First-principles data

When Ca₃Li₂Si₂B₁₂ (space group I4/mmm) is calculated with DFT-r2SCAN, the cell volume V is 475.8 Å³ and the number of atoms in the cell is 38.
We ran DFT-PBEsol on Rh₂VTi (space group P4/mmm) and found that its cell volume V (4 atoms) is 55.58 Å³.
We ran CHGNet 0.3.0 (machine-learned potential) on ruthenium diselenide (space group Pnnm) and found that its cell volume V is 114.1 Å³ and its number of atoms in the cell is 6.
We ran EAM (force field) on Al₂NiPd₃Zr₂ (space group P3m1) and found that its cell volume V (Z = 1) is 142.7 Å³ and its volume per atom is 17.84 Å³.
When In₆PAs₄Sb (space group P3m1) is calculated with DFT-PBEsol, the cell volume V is 344.7 Å³, the number of formula units Z is 1 and the volume per atom is 28.73 Å³.
We ran DFT-HSE06 on beryllium carbonate (space group R-3c) and found that its cell volume V (hexagonal axes, Z = 6) is 213.3 Å³ and its volume per atom is 7.110 Å³.
When Ge₂CdS₂Te (space group P3m1) is calculated with HSEsol+SOC, the cell volume V is 132.0 Å³, the number of atoms in the cell is 6 and the volume per atom is 22.00 Å³.
We ran HSEsol on NiIr₂Ba (space group R3m) and found that its cell volume V (hexagonal axes, Z = 3) is 260.4 Å³.